Compound & Space group & Theory & Energy above hull [meV/atom] & Cohesive energy [eV/atom] & States at Fermi level [per eV per atom] & Unenhanced Sommerfeld coefficient [mJ/(mol K²)] & Density [g/cm³] & Formation energy with spin-orbit coupling [eV/atom] \\
\hline
La2Au6Sn & P-3m1 & r²SCAN & 33 & 4.21 & 0.41 & 8.73 & 12.85 & -0.695 \\